DFT results

At the r2SCAN level, Ti12CoAl3 (space group P4/mmm) shows a formation energy relative to the convex hull of 88 meV per atom, a cohesive energy per atom of 4.67 eV/atom, a DOS at E<sub>F</sub> of 1.02 per eV per atom, a γ<sub>band</sub> of 38.4 mJ/(mol K²) and a theoretical density of 4.57 g/cc.

According to a learned potential, harmonic, at constant volume, without any electrons' part, on a structure that the potential relaxed and DFT didn't, Cu<sub>2</sub>LiPS<sub>4</sub> (space group Pmn2<sub>1</sub>) has a constant-volume heat capacity C<sub>V</sub> at 298 K (MLIP, harmonic approximation) of 171.2 J/(mol K).